Simulation summary

Crystal & Theory & Remark & Static permittivity of the film along the normal \\
\hline
BN(0001) [P6$_{3}$/mmc]/NbN(100) [Fm-3m] & r²SCAN+rVV10 & this method missed its lab check & 3.27 \\
YOF(01-12) [R-3m]/WN(0001) [P-6m2] & r²SCAN+rVV10 & this method missed its lab check & 12.1 \\